Computed values

Q: What does PET-OMAD, quasi-harmonic to first order (on a structure that the potential relaxed and DFT didn't) give for InKTe<sub>2</sub> in I4/mcm?
A: The orientationally averaged coefficient of linear thermal expansion α at room temperature from a machine-learned interatomic potential is 18.4 ppm/K, the mean Grüneisen constant at room temperature using a machine-learned force field is 0.85, the MLIP-predicted coefficient of thermal expansion α<sub>a</sub> at room temperature is 16.8 ppm/K, the b-axis CTE at room temperature (ML potential) is 16.8 ppm/K and the MLIP-predicted c-axis CTE at room temperature is 21.5 ppm/K.

Q: What does PET-MAD, quasi-harmonic to first order, on a structure that the potential relaxed and DFT didn't give for BaSb2O6 in P-31m?
A: The orientationally averaged coefficient of linear thermal expansion α at room temperature from a machine-learned interatomic potential is 5.1 ppm/K, the linear thermal expansivity α averaged over 300–1000 K with a machine-learned force field is 6.2 ppm/K, the mean Grüneisen constant at room temperature using a machine-learned force field is 0.66, the α<sub>V</sub> K<sub>T</sub> (300 K, ML potential) is 1.29 MPa/K, the MLIP-predicted coefficient of thermal expansion α<sub>a</sub> at room temperature is 4.1 ppm/K and the b-axis CTE at room temperature (ML potential) is 4.1 ppm/K.

Q: What does a learned potential, quasi-harmonic to first order, on a structure that the potential relaxed and DFT didn't give for Ag<sub>4</sub>Pd<sub>7</sub>Ge<sub>6</sub> in Im-3m?
A: The orientationally averaged coefficient of linear thermal expansion α at room temperature from a machine-learned interatomic potential is 15.1 ppm/K, the linear thermal expansivity α averaged over 300–1000 K with a machine-learned force field is 15.5 ppm/K, the mean Grüneisen constant at room temperature using a machine-learned force field is 2.51, the α<sub>V</sub> K<sub>T</sub> (300 K, ML potential) is 6.34 MPa/K, the MLIP-predicted coefficient of thermal expansion α<sub>a</sub> at room temperature is 15.1 ppm/K and the b-axis CTE at room temperature (ML potential) is 15.1 ppm/K.

Task: estimate the PET-OMAD, quasi-harmonic to first order (on a structure that the potential relaxed and DFT didn't) result for ZrScGeAs in Cmcm.
Answer: orientationally averaged coefficient of linear thermal expansion α at room temperature from a machine-learned interatomic potential 10.6 ppm/K, linear thermal expansivity α averaged over 300–1000 K with a machine-learned force field 11.2 ppm/K, mean Grüneisen constant at room temperature using a machine-learned force field 1.57, MLIP-predicted coefficient of thermal expansion α<sub>a</sub> at room temperature 5.8 ppm/K, b-axis CTE at room temperature (ML potential) 11.0 ppm/K and MLIP-predicted c-axis CTE at room temperature 15.0 ppm/K

Q: What does a learned potential, quasi-harmonic to first order, on a structure that the potential relaxed and DFT didn't give for Pd<sub>5</sub>BaP<sub>3</sub> in Cmcm?
A: The orientationally averaged coefficient of linear thermal expansion α at room temperature from a machine-learned interatomic potential is 13.1 ppm/K, the linear thermal expansivity α averaged over 300–1000 K with a machine-learned force field is 13.7 ppm/K, the mean Grüneisen constant at room temperature using a machine-learned force field is 2.27, the α<sub>V</sub> K<sub>T</sub> (300 K, ML potential) is 5.13 MPa/K, the MLIP-predicted coefficient of thermal expansion α<sub>a</sub> at room temperature is 17.9 ppm/K and the b-axis CTE at room temperature (ML potential) is 12.8 ppm/K.

Task: estimate the PET-OMat, quasi-harmonic to first order (on a structure that the potential relaxed and DFT didn't) result for Ca2NiAg2Zn4 in Cm.
Answer: orientationally averaged coefficient of linear thermal expansion α at room temperature from a machine-learned interatomic potential 21.6 ppm/K and mean Grüneisen constant at room temperature using a machine-learned force field 1.86

Q: What does a learned potential, quasi-harmonic to first order, on a structure that the potential relaxed and DFT didn't give for AlNiSi<sub>2</sub> in P3m1?
A: The orientationally averaged coefficient of linear thermal expansion α at room temperature from a machine-learned interatomic potential is 7.6 ppm/K, the linear thermal expansivity α averaged over 300–1000 K with a machine-learned force field is 8.6 ppm/K, the mean Grüneisen constant at room temperature using a machine-learned force field is 1.23, the α<sub>V</sub> K<sub>T</sub> (300 K, ML potential) is 2.81 MPa/K, the MLIP-predicted coefficient of thermal expansion α<sub>a</sub> at room temperature is 7.6 ppm/K and the b-axis CTE at room temperature (ML potential) is 7.6 ppm/K.